Simulation summary

Within r²SCAN, TiV3C (Pnma, No. 62) is found to have a mean Bader atomic volume of titanium of 11.6 Å^3, a mean Bader atomic volume of vanadium of 12.4 Å^3 and a mean Bader atomic volume of carbon of 11.3 Å^3. La10Sn4N3 (I4/mmm) was studied in r²SCAN, where its n(Sn 5p) per atom summed over filled states equals 3.0, its occupied Sn 5p band center relative to the Fermi level equals -1.81 eV, its n(N 2p) per atom summed over filled states equals 3.9 and its occupied N 2p band center relative to the Fermi level equals -3.28 eV.